Calculated properties

AgRuO3 in Pmmm was studied in DFT (r2SCAN), where its free-carrier plasma frequency equals 2.92 eV, its rms electron group velocity at EF equals 2.90 ×10⁵ m/s, its figure of merit ρ0λ equals 17.8 ×10⁻¹⁶ Ω m², its smallest principal plasma frequency equals 2.63 eV, its maximum Drude plasma frequency equals 3.41 eV and its ρ0λ along the best axis equals 15.1 ×10⁻¹⁶ Ω m².
Within DFT (r2SCAN), SrTh(CN2)3 in R3 is found to have a density-of-states mass of conduction electrons of 1.5 m_e, an effective density of states for electrons at T = 300 K of 4.7e+19 cm⁻³, a CB1–CB2 separation of 0.37 eV, an effective mass of a hole (m*h) of 1.7 m_e, a hole DOS effective mass of 3.1 m_e and a valence-band effective DOS at 300 K of 1.3e+20 cm⁻³.
Cs2PaI4Cl2 in C2/m was studied in r2SCAN+rVV10 shifted to the HSE06 gap, where its static refractive index n(0) equals 1.81, its high-frequency dielectric constant ε∞ equals 3.28, its refractive index n (λ = 589 nm) equals 1.85, its long-wavelength Δn equals 0.071, its double refraction for 589 nm light equals 0.082 and its Abbe's number equals 34.
Within DFT (r2SCAN), La12In3Ga in #123 is found to have a La 5d projected DOS at the Fermi level (states/eV per La atom) of 1.29, a La 4f projected DOS at the Fermi level (states/eV per La atom) of 0.14, an In 5s projected DOS at the Fermi level (states/eV per In atom) of 0.009, an In 5p projected DOS at the Fermi level (states/eV per In atom) of 0.64, a Ga 4s projected DOS at the Fermi level (states/eV per Ga atom) of 0.008 and a Ga 4p projected DOS at the Fermi level (states/eV per Ga atom) of 0.69.
Hf2Mn3Ir in #166 was studied in DFT (r2SCAN), where its V/N equals 16 Å3/atom.
Within DFT (r2SCAN), Li3SrP2 in #12 is found to have a magnetization M of 0.0 Bohr magnetons per atom.
MoO3 (100) (Pnma) on top of ZrO2 (110) (Fm-3m) was studied in r2SCAN+rVV10, where its interface separation energy equals 0.704 J/m2, its minimum distance across the interface d_min equals 2.25 Å and its dipole potential step across the interface equals 1.12 eV.
Within DFT (r2SCAN), Mg2Pd3Cu in P4/mmm is found to have a Cu NQCC (absolute value) of 6.36 MHz and a highest pure quadrupole resonance frequency of copper of 3.18 MHz.
FrNa4Hg3F12 in #204 was studied in hybrid DFT (HSE06), where its calculated single-spin-channel band gap equals 4.42 eV.
N-type carriers in BTO in #11 was studied in HSE06+SOC, where its (S²σ/τ)_max at T = 300 K equals 4.9 ×10¹⁰ W/(m K² s), its (S²σ/τ)_max at T = 600 K equals 14 ×10¹⁰ W/(m K² s) and its (S²σ/τ)_max at T = 900 K equals 22 ×10¹⁰ W/(m K² s).
anti-bixbyite beryllium phosphide was studied in DFT (r2SCAN), where its shear modulus of elasticity equals 77 GPa and its Young modulus equals 182 GPa.
Within hybrid DFT (HSE06), SrCuIrO5 in #15 is found to have a calculated VBM–CBM gap of 1.1 eV.
Within r2SCAN+rVV10, YScO3 (001) (Pnma) on top of Sb2S3 (100) (Pnma) is found to have an interface separation energy of 0.48 J/m2, a minimum distance across the interface d_min of 2.14 Å and a dipole potential step across the interface of -0.50 eV.
Within r2SCAN+U, Na2NpF8 in #139 is found to have a calculated minimum direct band gap of 1.49 eV and a calculated SOC-corrected band gap of 1.23 eV.
CoCr2SeS3 in #44 was studied in DFT (r2SCAN), where its opposite-spin valence band edge below the VBM equals 0.03 eV and its spin splitting between the conduction band edges equals 0.46 eV.
Within PET-MAD-S 1.6 (machine-learned potential), BaPdCuGa in #160 is found to have an E_form of -0.5 eV/atom.